* Se in place of Si at the interface of C54-TiSi2(010) on Si(001), 0.67×10¹⁴ per cm²: DFT-r2SCAN (remark: the contact is strongly strained; an idealized interface; this method failed its lab check) segregation energy (from the interior of Si) -2.25 eV, segregation energy (from the interior of C54-TiSi2) -0.71 eV
* Y3Ge5(0001)/Ge(111) interface with Ga substituted for Ge, 1.2×10¹⁴ per cm²: DFT-r2SCAN (remark: the reference site may not be converged; an idealized interface; this method failed its lab check) segregation energy (from the interior of Ge) -0.49 eV